crystal & symmetry & case & functional & remark & result \\
\hline
Na$_{3}$GaH$_{2}$P$_{2}$O$_{9}$ & C2/m, #12 & valence-band holes & HSE06 + spin-orbit coupling & The holes are so heavy that they may hop rather than move in bands, which the calculation assumes & highest power factor over relaxation time (300 K) 1.4 ×10¹⁰ W/(m K² s); highest power factor over relaxation time (600 K) 1.2 ×10¹⁰ W/(m K² s); highest power factor over relaxation time (900 K) 1.6 ×10¹⁰ W/(m K² s) \\
K$_{2}$NaBr$_{3}$ & I4/mmm, #139 & - & PBEsol & - & mean electron mass 0.36 m_e \\
GaNbTi & P6$_{3}$/mmc, #194 & - & r2SCAN & - & reflectance (450 nm) 55 %; reflectance (550 nm) 56 %; reflectance (633 nm) 56 %; reflectance (650 nm) 55 % \\
SnWS2Se2 & P-3m1 & - & rev-vdW-DF2+SOC & - & density of states within about 0.2 eV of the Fermi level 0.271 states/eV per atom \\
Au$_{3}$Hf & Pmmn, #59 & - & MACE-MPA-0 (a learned potential that was trained on PBE), at its own relaxed structure and not DFT's & - & energy of formation -0.48 eV/atom \\
Be2PN3 & Cmc21 & - & r2SCAN & - & elastic constant (C44) 180 GPa; elastic constant (C55) 165 GPa; elastic constant (C66) 189 GPa \\
Pd$_{9}$NbSb$_{2}$ & P4/mmm, #123 & - & r2SCAN & - & states at the Fermi level 0.68 per eV per atom \\
GaInCdSe$_{2}$Te$_{2}$ & C2, #5 & at 2 GPa & HSE06 & - & calculated band gap 1.86 eV \\
Ga$_{3}$ZnIr$_{4}$La$_{2}$ & P-4m2, #115 & - & r2SCAN & - & wavelength (dip in reflectance) 600 nm; reflectance (dip in reflectance) 53 % \\
Ag$_{5}$YbRa$_{2}$S$_{6}$ & C2/m, #12 & - & r2SCAN & - & electrons per atom (filled shells, Ag 4d) 9.8; band centre from the Fermi level (filled shells, Ag 4d) -3.51 eV; electrons per atom (filled shells, Yb 5d) 1.9; electrons per atom (filled shells, Yb 4f) 13.4; band centre from the Fermi level (filled shells, Yb 4f) -1.32 eV; electrons per atom (filled shells, S 3p) 5.1 \\
HfCs$_{2}$I$_{6}$ & Fm-3m, #225 & - & r2SCAN+rVV10 and r2SCAN & - & strongest infrared line 154 cm-1; strongest infrared line's intensity 516 km/mol; total infrared intensity 699 km/mol; highest polar longitudinal frequency 172 cm-1 \\
SnMnBaSe$_{4}$ & Fdd2, #43 & - & r2SCAN+rVV10 & - & net moment 0.00 μB/atom \\